Within r2SCAN with spin–orbit coupling, holes in the valence band of monoclinic Cd3O2Cl2 (space group #14) is found to have a Seebeck coefficient at 300 K (doping 1e+18 per cm³) of 628 μV/K, a Seebeck coefficient at 300 K (doping 1e+19 per cm³) of 430 μV/K, a Seebeck coefficient at 300 K (doping 1e+20 per cm³) of 239 μV/K and a Seebeck coefficient at 300 K (doping 1e+21 per cm³) of 91 μV/K.

Holes in the valence band of sodalite-type Sr4Al6O12Te was studied in HSE06 with spin–orbit coupling (remark: The holes are so heavy that they may hop rather than move in bands, which the calculation assumes), where its Seebeck coefficient at 300 K (doping 1e+18 per cm³) equals 762 μV/K, its Seebeck coefficient at 300 K (doping 1e+19 per cm³) equals 563 μV/K, its Seebeck coefficient at 300 K (doping 1e+20 per cm³) equals 364 μV/K and its Seebeck coefficient at 300 K (doping 1e+21 per cm³) equals 161 μV/K.

Holes in the valence band of orthorhombic perovskite barium zirconium sulfide was studied in HSE06 with spin–orbit coupling, where its Seebeck coefficient at 300 K (doping 1e+18 per cm³) equals 558 μV/K, its Seebeck coefficient at 300 K (doping 1e+19 per cm³) equals 370 μV/K, its Seebeck coefficient at 300 K (doping 1e+20 per cm³) equals 226 μV/K and its Seebeck coefficient at 300 K (doping 1e+21 per cm³) equals 104 μV/K.

Within HSE06 with spin–orbit coupling, holes in BaPdAs2 (space group Cmcm) is found to have a Seebeck coefficient at 300 K (doping 1e+18 per cm³) of 0 μV/K, a Seebeck coefficient at 300 K (doping 1e+19 per cm³) of 0 μV/K, a Seebeck coefficient at 300 K (doping 1e+20 per cm³) of 0 μV/K and a Seebeck coefficient at 300 K (doping 1e+21 per cm³) of 4 μV/K.

Within r2SCAN with spin–orbit coupling, holes in ZnSO4·H2O (space group C2/c) is found to have a Seebeck coefficient at 300 K (doping 1e+18 per cm³) of 633 μV/K, a Seebeck coefficient at 300 K (doping 1e+19 per cm³) of 436 μV/K, a Seebeck coefficient at 300 K (doping 1e+20 per cm³) of 244 μV/K and a Seebeck coefficient at 300 K (doping 1e+21 per cm³) of 91 μV/K.

Holes in the valence band of hexagonal cesium magnesium iodide (space group #194) was studied in r2SCAN with spin–orbit coupling, where its Seebeck coefficient at 300 K (doping 1e+18 per cm³) equals 577 μV/K, its Seebeck coefficient at 300 K (doping 1e+19 per cm³) equals 382 μV/K, its Seebeck coefficient at 300 K (doping 1e+20 per cm³) equals 206 μV/K and its Seebeck coefficient at 300 K (doping 1e+21 per cm³) equals 86 μV/K.

Electrons in γ-BaAlF5 (space group P21) was studied in r2SCAN with spin–orbit coupling, where its Seebeck coefficient at 300 K (doping 1e+18 per cm³) equals -407 μV/K, its Seebeck coefficient at 300 K (doping 1e+19 per cm³) equals -216 μV/K and its Seebeck coefficient at 300 K (doping 1e+20 per cm³) equals -70 μV/K.

Electrons in Ag2SO3 (space group P21/c) was studied in HSE06 with spin–orbit coupling, where its Seebeck coefficient at 300 K (doping 1e+18 per cm³) equals -664 μV/K, its Seebeck coefficient at 300 K (doping 1e+19 per cm³) equals -465 μV/K, its Seebeck coefficient at 300 K (doping 1e+20 per cm³) equals -269 μV/K and its Seebeck coefficient at 300 K (doping 1e+21 per cm³) equals -90 μV/K.